[DFT (r2SCAN)] Ba2 Be1 O5 Sr2 in C2/m: theoretical smallest direct band-gap energy Eg,dir = 3.09 eV